Computed values

Hf2ZnC (P63/mmc); PET-MAD-S 1.6 (machine-learned potential); volume of the conventional unit cell (Z = 2): 128.3 Å³; volume per atom: 16.03 Å³
Zn3SnO5 (Pbcm); r²SCAN+rVV10; volume of the conventional unit cell: 428.4 Å³; number of formula units Z: 4; volume per atom: 11.90 Å³
BaLi2GeSe4 (I-42m); MACE-MPA-0 (machine-learned potential); volume of the conventional unit cell: 421.1 Å³; number of atoms in the cell: 16; volume per atom: 26.32 Å³
BiAlRuTe5 (C2/m); r²SCAN+rVV10; volume of the conventional unit cell: 1896 Å³; number of formula units Z: 8
ordered AlP0.75As0.25 (Amm2); DFT (PBE); volume of the conventional unit cell (16 atoms): 344.0 Å³
silver (Ag); DFT (PBE); volume of the conventional unit cell: 71.18 Å³; number of atoms in the cell: 4; volume per atom: 17.80 Å³
La3W2N7 (Fmm2); DFT (PBE); volume of the conventional unit cell (48 atoms): 675.8 Å³
Ru2CuNi (P3m1); DFT-LDA; volume of the conventional unit cell: 48.43 Å³; number of atoms in the cell: 4
Ag2Rh2O7 (Fd-3m); SCAN; volume of the conventional unit cell: 997.0 Å³; number of atoms in the cell: 88
KYO2 (P63/mmc); DFT (PBEsol); volume of the conventional unit cell (8 atoms): 125.9 Å³
CuBeP (P4/nmm); HSEsol; volume of the conventional unit cell: 74.10 Å³; number of formula units Z: 2
MgRu4Si3 (P4/mmm); r2SCAN meta-GGA; volume of the conventional unit cell (Z = 1): 101.6 Å³
Ir2CoPtGe4Si4 (P2/m); DFT (PBEsol); volume of the conventional unit cell (Z = 1): 188.7 Å³
Y2Ni3AlGe4 (P-4m2); HSE06 hybrid DFT; volume of the conventional unit cell: 162.6 Å³; number of formula units Z: 1
TaNbV2O10 (Pm); r2SCAN meta-GGA; volume of the conventional unit cell: 182.2 Å³; number of formula units Z: 1
In2BSb3 (P-3m1); DFT (PBEsol); volume of the conventional unit cell: 139.6 Å³; number of atoms in the cell: 6; volume per atom: 23.26 Å³
Na2CuPO4 (Pc); r2SCAN meta-GGA; volume of the conventional unit cell: 200.6 Å³; number of formula units Z: 2; volume per atom: 12.54 Å³
W15MoB16 (C2); r2SCAN meta-GGA; volume of the conventional unit cell: 661.8 Å³; number of formula units Z: 2; volume per atom: 10.34 Å³
ThCu2Ge2 (I4/mmm); DFT (PBEsol); volume of the conventional unit cell (Z = 2): 171.3 Å³
AgCu2 (P-3m1); r2SCAN meta-GGA; volume of the conventional unit cell: 40.86 Å³; number of atoms in the cell: 3
Ta4Cu3 (P6/mmm); DFT (PBEsol); volume of the conventional unit cell (7 atoms): 104.2 Å³
GaBrF (P-1); r²SCAN+rVV10; volume of the conventional unit cell (6 atoms): 127.7 Å³
MgCu2O4 (I41/amd); MACE-MPA-0 (machine-learned potential); volume of the conventional unit cell: 339.6 Å³; number of atoms in the cell: 28; volume per atom: 12.13 Å³
Hf3Co3Ga3H2 (P-62m); r2SCAN meta-GGA; volume of the conventional unit cell: 139.6 Å³; number of atoms in the cell: 11